Q: What does DFT (PBEsol) give for BaScSb (space group P4/nmm)?
A: The cell volume is 190.6 Å³ and the number of atoms in the cell is 6.

Q: What does r2SCAN meta-GGA give for HoCoGe (space group Pnma)?
A: The unit cell volume (Z = 4) is 208.1 Å³.

Q: What does vdW-DF-C09 give for HfS2 (space group Pa-3)?
A: The conventional cell volume is 241.7 Å³, the number of formula units Z is 4 and the volume per atom is 20.14 Å³.

Task: estimate the r2SCAN meta-GGA result for layered hexagonal MgMoN2.
Answer: volume of the unit cell (Z = 2) 77.16 Å³

Q: What does PET-MAD-S 1.6+D3(BJ) (machine-learned potential) give for CaSnS2 (space group P4/mmm)?
A: The cell volume (Z = 1) is 94.61 Å³.

Q: What does HSEsol give for La3Se4 (space group I-43d)?
A: The cell volume is 720.7 Å³ and the number of atoms in the cell is 28.

Q: What does DFT (PBE) give for RbTe (space group P-62m)?
A: The volume of the conventional unit cell is 589.1 Å³, the number of atoms in the cell is 12 and the volume per atom is 49.09 Å³.

Q: What does DFT-LDA give for GaN (space group P4_2/mnm)?
A: The unit cell volume (8 atoms) is 92.56 Å³.

Task: estimate the r2SCAN meta-GGA result for Mn3Cu (space group P4/nmm).
Answer: volume of the conventional unit cell 111.6 Å³, number of atoms in the cell 8 and volume per atom 13.95 Å³

Task: estimate the r2SCAN meta-GGA result for K2GeF6 (space group Fm-3m).
Answer: volume of the unit cell 538.3 Å³ and number of formula units Z 4

Task: estimate the PET-OMat-S (machine-learned potential) result for Sc4P3N (space group Pm-3m).
Answer: volume of the conventional unit cell (Z = 1) 137.3 Å³

Q: What does r2SCAN+U give for SrAg2CuF6 (space group P2_1/c)?
A: The unit-cell volume (20 atoms) is 293.4 Å³.

Q: What does r2SCAN+rVV10 give for In2Bi (space group P6_3/mmc)?
A: The unit cell volume (6 atoms) is 169.7 Å³ and the volume per atom is 28.28 Å³.

Q: What does PET-OMat-S+D3(BJ) (machine-learned potential) give for skippenite (Bi2Se2Te) (space group R-3m)?
A: The conventional cell volume (hexagonal axes, Z = 3) is 452.1 Å³.

Q: What does r2SCAN meta-GGA give for Ba3CdIn2O5S2 (space group I-4m2)?
A: The unit cell volume (Z = 2) is 501.0 Å³.

Q: What does PET-OMat-S (machine-learned potential) give for Lu8Te (space group P-62m)?
A: The conventional cell volume is 259.6 Å³, the number of formula units Z is 1 and the volume per atom is 28.84 Å³.

Task: estimate the r2SCAN meta-GGA result for CaMgSn3O8 (space group P6_3mc).
Answer: cell volume (Z = 2) 344.8 Å³

Q: What does r2SCAN meta-GGA give for Cu2CdGeTe2S2 (space group C2)?
A: The unit cell volume (Z = 2) is 382.4 Å³ and the volume per atom is 23.90 Å³.

Task: estimate the DFT-LDA result for InB3Sb2As2 (space group Cm).
Answer: volume of the unit cell (Z = 2) 294.2 Å³

Task: estimate the PET-OMat-S (machine-learned potential) result for rock-salt BaSe (space group Fm-3m).
Answer: unit-cell volume (Z = 4) 299.1 Å³

Task: estimate the DFT (PBE) result for NiRu (space group P4/mmm).
Answer: unit cell volume 24.67 Å³, number of atoms in the cell 2 and volume per atom 12.34 Å³

Task: estimate the DFT (PBEsol) result for CePt (space group Cmcm).
Answer: cell volume 179.6 Å³ and number of atoms in the cell 8

Q: What does PET-OMat-S (machine-learned potential) give for Mo2Co (space group I4/mcm)?
A: The cell volume (Z = 4) is 167.8 Å³.

Q: What does Stillinger-Weber (force field) give for CdZnTe2 (space group P3m1)?
A: The unit-cell volume is 124.1 Å³ and the number of formula units Z is 1.